DFT results

At the r²SCAN+rVV10 level, SbSiTe3 (R-3) shows a shear modulus of 14.1 GPa, a Young's modulus of 35.5 GPa, a Poisson ratio of 0.26, a density of 5.46 g/cm³, a hydrostatic bulk modulus of 21.8 GPa and a universal anisotropy index of 2.0.

At the r2SCAN level, Mg2Rh5B2As (P4/mbm) shows an electrons per atom (filled shells, Rh 4d) of 8.4, a band centre from the Fermi level (filled shells, Rh 4d) of -3.25 eV, an electrons per atom (filled shells, B 2p) of 2.5, a band centre from the Fermi level (filled shells, B 2p) of -4.90 eV, an electrons per atom (filled shells, As 4s) of 1.6 and a band centre from the Fermi level (filled shells, As 4s) of -12.54 eV.

At the r2SCAN level, apatite-type strontium vanadate fluoride shows a mean longitudinal polar phonon of 44 meV.

At the PBEsol level, GaSc2N3 (Imm2) shows an electron effective mass of 0.69 electron masses.

At the r2SCAN level, CeBiSe2F2 (R-3m) shows a site moments (Ce) of 0.97 μB.

At the r2SCAN level, Co7Ge4 (P-6m2) shows a largest spin moment within a sphere of 1.87 μB and a best other order less best altermagnet of -66 meV per magnetic atom.

According to r²SCAN with HSE06 band edges, a Mn atom occupying a Si lattice site (Mn_Si) in BaSi7N10 (Pc) (site 2a at 0.42 0.03 0.34) (remark: further charges may be stable) has a unpaired electrons (charge +1) of 2, a unpaired electrons (charge 0) of 3, a unpaired electrons (charge -1) of 4 and a unpaired electrons (charge -2) of 5.

At the r²SCAN+rVV10 level, C20H12B2Br2 (P21/c) shows an electron mass (at 2° from the normal to the bc plane) of 4.5 m_e and an electron mass (at 2° from c) of 31 m_e.

At the r²SCAN+U level, Sr6YCr(BO3)6 (R-3) shows a shear modulus of 49.2 GPa, a Young's modulus of 125 GPa, a Poisson ratio of 0.27, a density of 4.31 g/cm³, a hydrostatic bulk modulus of 89.0 GPa and a universal anisotropy index of 0.20.

At the vdW-DF3-opt1 level, W2Ti2Ge3Si5 (P4mm) shows a density of states within about 0.4 eV of the Fermi level of 0.357 states/eV per atom.

According to MS2, Ga2F3 (C2/m) has an electron effective mass of 0.63 electron masses.

According to r²SCAN+rVV10, CuBr3 (P-1) has a field gradient Vzz (Cu) of -10.2 ×10²¹ V/m², a field gradient's asymmetry (Cu) of 0.14, a quadrupole coupling size (Cu) of 54.0 MHz and a highest NQR line (Cu) of 27.1 MHz.

According to r²SCAN+rVV10, C18H12CuN6S4 (P-1) has a mean Bader charge (Cu) of 0.66 e, a mean Bader charge (C) of 0.31 e, a mean Bader charge (N) of -1.31 e, a mean Bader charge (H) of 0.19 e and a mean Bader charge (S) of -0.16 e.

According to r²SCAN+rVV10, glassy Al0.29Ta0.27Hf0.25Si0.19O1.99 (remark: a learned potential made the glass) has an electronic dielectric constant of 3.49 and a static dielectric constant of 12.0.

According to r2SCAN, divanadium pentoxide (V2O5) (Fdd2) has an electrons per atom (filled shells, V 3d) of 2.9, a band centre from the valence band top (filled shells, V 3d) of -2.62 eV, an electrons per atom (filled shells, O 2p) of 4.7 and a band centre from the valence band top (filled shells, O 2p) of -1.69 eV.

At the r2SCAN level, NaLi2CuF6 (R3) shows an other spins edge below the valence band top of 0.37 eV and an other spins edge above the conduction band bottom of 5.73 eV.

According to r2SCAN, La2Ni4AgSb3 (P-4m2) has a states at the Fermi level of 0.44 per eV per atom.

At the r2SCAN level, Bi substituting for Pb (site 1 of 2) in KTlPb2Br6 (R3) (1 in 6) shows a lattice constant a of 8.018 Å, a lattice constant c of 20.89 Å, a mean distance from the doped site to its 6 nearest neighbours of 3.004 Å and a change in volume per atom of 0.472 %.

At the r2SCAN level, Zn17In2 (R-3m) shows a mean Bader charge (Zn) of -0.03 e and a mean Bader charge (In) of 0.28 e.

According to r2SCAN, Fe2CoRh9 (P4/mmm) has a field gradient Vzz (Fe) of -0.26 ×10²¹ V/m², a field gradient's asymmetry (Fe) of 0.00, a field gradient Vzz (Co) of 0.96 ×10²¹ V/m², a field gradient's asymmetry (Co) of 0.00, a quadrupole coupling size (Co) of 9.74 MHz and a highest NQR line (Co) of 2.09 MHz.

At the HSE06 + spin-orbit coupling level, electrons in Mg2ZnN2 (I4/mmm) shows a highest power factor over relaxation time (300 K) of 12 ×10¹⁰ W/(m K² s), a highest power factor over relaxation time (600 K) of 32 ×10¹⁰ W/(m K² s) and a highest power factor over relaxation time (900 K) of 56 ×10¹⁰ W/(m K² s).

At the HSE06 level, K2Na2SeS (P4mm) shows a calculated band gap of 3.3 eV.

According to r2SCAN, Mg2Cr3VS8 (R-3m) has a shear modulus of 27.0 GPa, a Young's modulus of 73.5 GPa, a Poisson ratio of 0.36, a density of 3.20 g/cm³, a hydrostatic bulk modulus of 87.5 GPa and a universal anisotropy index of 1.6.

At the r2SCAN level, Ti4CuGa (Cmmm) shows a states at the Fermi level of 0.83 per eV per atom.

At the r2SCAN level, V5Mo2Cr2 (P-1) shows a hydrostatic bulk modulus of 129 GPa.

At the r²SCAN shifted to the HSE06 gap level, potassium fluoroboratoberyllate (KBe2(BO3)F2) (R32) shows a refractive index at long wavelengths of 1.46, an electronic permittivity of 2.13, a refractive index at 589 nm of 1.47, a birefringence at long wavelengths of 0.045, a birefringence at 589 nm of 0.046 and a Abbe number of 100. When KBe2(BO3)F2 (R32) is measured, the refractive index is 1.41 (at 400 nm, along c) and the size of the birefringence is 0.0848 (single crystal, at 546 nm).

At the r²SCAN+U level, double perovskite Ca2NiWO6 (at 600 K) shows a lattice thermal conductivity (a) of 2.7 W/(m K), a lattice thermal conductivity (b) of 2.6 W/(m K) and a lattice thermal conductivity (c) of 2.9 W/(m K).

At the r2SCAN level, Hf3Zr2Ni2 (C2/c) shows a shear modulus of 34 GPa and a Young's modulus of 94 GPa.

At the r2SCAN level, MgTiPtCu (F-43m) shows an absorption of a small sphere in water (400 to 700 nm) of 19 μm²/μm³ and an absorption of a small sphere in water (700 to 1350 nm) of 5.0 μm²/μm³.

According to r2SCAN, In2MoO6 (P42/mnm) has a magnetic moment of 0.0 μB per atom.

At the r2SCAN level, Pd8ZnAl2 (C2/m) shows a colour CIELAB (L*) of 81, a colour CIELAB (a*) of 1, a colour CIELAB (b*) of 4 and a colour CIELAB (C*) of 4.

According to r2SCAN, Y2Mn3FeGe4 (P-4m2) has a magnetic moment of 0.6 μB per atom.